Simulation summary

Task: estimate the r2SCAN+rVV10 result for KSrPo$_3$ in No. 63 (non-spin-polarized).
Answer: enthalpy of formation -0.91 eV atom⁻¹

Task: estimate the r2SCAN+rVV10 result for Be(NH2)Br in P2221.
Answer: enthalpy of formation -0.89 eV atom⁻¹

Q: What does r2SCAN+U+rVV10 give for Ra2CrWO6 in I4/mmm?
A: The enthalpy of formation is -2.68 eV atom⁻¹.

Task: estimate the r2SCAN+U result for trirutile CoSb$_2$O$_6$.
Answer: enthalpy of formation -1.64 eV atom⁻¹

Q: What does PET-OMAD-S (machine-learned potential) give for CdZn$_2$Se$_2$Te in No. 156?
A: The enthalpy of formation is -0.53 eV atom⁻¹.

Task: estimate the r2SCAN+rVV10 result for SrMnAsF in P4/nmm.
Answer: enthalpy of formation -2.25 eV atom⁻¹

Q: What does r2SCAN+rVV10 give for NaLi$_2$Zn$_3$P$_3$ in No. 160 (non-spin-polarized)?
A: The enthalpy of formation is -0.50 eV atom⁻¹.

Task: estimate the r2SCAN+rVV10 result for Ca3SnS4 in R3m.
Answer: enthalpy of formation -1.97 eV atom⁻¹

Task: estimate the r2SCAN+rVV10 result for CsP3Zn4 in P4/mmm, no. 123.
Answer: enthalpy of formation -0.42 eV atom⁻¹

Task: estimate the PET-OMat-S (machine-learned potential) result for Pt2Bi3Sb in R-3.
Answer: enthalpy of formation -0.25 eV atom⁻¹

Q: What does SevenNet-0 (machine-learned potential) give for TiHfCAs in P4/mmm?
A: The enthalpy of formation is -0.40 eV atom⁻¹.

Q: What does PBEsol give for Ca$_2$MoWO$_8$ in No. 82?
A: The enthalpy of formation is -2.66 eV atom⁻¹.

Task: estimate the r²SCAN result for Al$_2$Ti$_2$O$_7$ in No. 12.
Answer: enthalpy of formation -3.29 eV atom⁻¹

Q: What does r²SCAN give for Cs$_2$Hg$_3$Te$_4$ in No. 132?
A: The enthalpy of formation is -0.60 eV atom⁻¹.

Task: estimate the PET-OMAD-S (machine-learned potential) result for NbW$_3$ in No. 221.
Answer: enthalpy of formation 0.50 eV atom⁻¹

Task: estimate the r²SCAN result for W$_3$Cu in No. 221.
Answer: enthalpy of formation 0.32 eV atom⁻¹

Task: estimate the r2SCAN+rVV10 result for RbKS in No. 62.
Answer: enthalpy of formation -1.27 eV atom⁻¹

Q: What does r²SCAN give for Hf$_2$ZrCN$_2$ in No. 164?
A: The enthalpy of formation is -1.70 eV atom⁻¹.

Q: What does r2SCAN+U give for SrFeO$_3$ in No. 166?
A: The enthalpy of formation is -2.17 eV atom⁻¹.

Q: What does r²SCAN give for Ba$_2$SrTi$_3$O$_9$ in No. 36?
A: The enthalpy of formation is -3.40 eV atom⁻¹.

Task: estimate the r²SCAN result for RbK3S2 in Pn-3m.
Answer: enthalpy of formation -1.24 eV atom⁻¹

Q: What does r²SCAN give for BaMn$_2$As$_2$ in No. 139?
A: The enthalpy of formation is -0.99 eV atom⁻¹.

Q: What does r²SCAN give for BaAl$_2$Ge$_2$O$_8$ in No. 163?
A: The enthalpy of formation is -2.67 eV atom⁻¹.

Q: What does r²SCAN give for BaNb$_2$O$_6$ in No. 147?
A: The enthalpy of formation is -3.11 eV atom⁻¹.